DFT results

tetragonal K2RbOI (P4/mmm, No. 123)
functional: DFT (r2SCAN)
unit cell volume (Z = 1): 157.2 Å³
volume per atom: 31.43 Å³

monoclinic Sn3SSe2 (C2/c, No. 15)
functional: DFT-PBEsol
unit cell volume (Z = 4): 609.6 Å³
volume per atom: 25.40 Å³

IrCoSi (P4/nmm)
functional: r²SCAN-L
unit cell volume (Z = 2): 74.19 Å³

NaLa8Ag7O16 (P-1)
functional: r²SCANh
unit cell volume: 622.1 Å³
number of atoms in the cell: 32
volume per atom: 19.44 Å³

monoclinic SnCa2Ba3S6 (C2, No. 5)
functional: DFT (r2SCAN)
unit cell volume: 688.4 Å³
number of atoms in the cell: 24

orthorhombic TiGeO4 (Cmmm, No. 65)
functional: r²SCAN+rVV10
unit cell volume (12 atoms): 117.9 Å³
volume per atom: 9.821 Å³

cubic Zr3MgN (Pm-3m, No. 221)
functional: DFT-PBEsol
unit cell volume (Z = 1): 89.90 Å³
volume per atom: 17.98 Å³

rhombohedral antimony selenide
functional: PBE+D3(BJ)
unit cell volume (hexagonal axes): 392.0 Å³
number of formula units Z: 3

tetragonal ZrHfC2 (P4/mmm, No. 123)
functional: DFT-PBE
unit cell volume: 51.21 Å³
number of formula units Z: 1
volume per atom: 12.80 Å³

orthorhombic GaAlSrPo4 (I222, No. 23)
functional: DFT-PBEsol
unit cell volume: 478.4 Å³
number of formula units Z: 2

Ti4CuAl (P4/mmm)
functional: DFT-PBEsol
unit cell volume: 93.31 Å³
number of formula units Z: 1
volume per atom: 15.55 Å³

tetragonal InNiPd2 (P4/mmm, No. 123)
functional: DFT (r2SCAN)
unit cell volume (Z = 1): 59.99 Å³

orthorhombic Co6Fe5Ge (Immm, No. 71)
functional: DFT (r2SCAN)
unit cell volume (24 atoms): 276.8 Å³
volume per atom: 11.54 Å³

tetragonal strontium hydride iodide (P4/nmm, No. 129)
functional: r²SCAN+rVV10
unit cell volume (6 atoms): 155.2 Å³

hexagonal VTaN2 (P-6m2, No. 187)
functional: DFT-PBE
unit cell volume: 39.42 Å³
number of atoms in the cell: 4

monoclinic Ni3CoSi8 (C2/m, No. 12)
functional: MACE-MPA-0 (machine-learned potential)
unit cell volume (Z = 2): 318.6 Å³

NaScBi2O6 (R3)
functional: hybrid DFT (HSE06)
unit cell volume (hexagonal axes): 421.5 Å³
number of formula units Z: 3

tetragonal MgAg2GeTe4 (I-4, No. 82)
functional: DFT (r2SCAN)
unit cell volume: 511.2 Å³
number of formula units Z: 2
volume per atom: 31.95 Å³

T′-lanthanum cuprate (I4/mmm, No. 139)
functional: hybrid DFT (HSE06)
unit cell volume: 200.2 Å³
number of formula units Z: 2
volume per atom: 14.30 Å³

monoclinic Mo2NbTi (Pm, No. 6)
functional: DFT (r2SCAN)
unit cell volume (4 atoms): 65.17 Å³
volume per atom: 16.29 Å³

rhombohedral AlCdAsSe (R3m, No. 160)
functional: DFT-PBEsol
unit cell volume (hexagonal axes, 12 atoms): 301.1 Å³
volume per atom: 25.09 Å³

CaNd2Os3Si9 (I4mm)
functional: DFT (r2SCAN)
unit cell volume: 533.1 Å³
number of formula units Z: 2

LaNi2Si2N (I4/mmm)
functional: DFT (r2SCAN)
unit cell volume (Z = 2): 172.6 Å³

trigonal ZrAgSe2 (P-3m1, No. 164)
functional: HISS
unit cell volume: 86.58 Å³
number of formula units Z: 1